Calculated properties

r2SCAN run on Al1 Sr2 Zn1 in P21/m finished: magnetisation = 0.037 T, spin polarisation at Fermi level = 22 %
r2SCAN run on Al3 Cu1 Y2 in Cm finished: magnetisation = 0.052 T, spin polarisation at Fermi level = 35 %
r2SCAN run on Mn1 Rh1 Ru1 V1 in F-43m finished: magnetisation = 1.05 T, spin polarisation at Fermi level = 0.0 %
r²SCAN+U run on RbSrPuBr6 in P-31c finished: magnetisation = 0.15 T
r2SCAN run on Fe2 V4 Zr3 in P-1 finished: magnetisation = 0.023 T, spin polarisation at Fermi level = -33 %
r²SCAN+U run on Cr1 Ni2 O24 P6 V3 in P1 finished: magnetisation = 0.30 T
r2SCAN run on B1 Fe4 La1 in P6/mmm finished: magnetisation = 1.20 T, spin polarisation at Fermi level = -21 %
r2SCAN run on Gd2 Ni7 in R-3m finished: magnetisation = 1.17 T, spin polarisation at Fermi level = 51 % [experiment: Gd2 Ni7 (phase not stated): saturation moment per atom 1.406 μB]